Computed values

[r2SCAN] ZnAgCa4 (P4/mmm): average volume per atom = 30.5 Å³/atom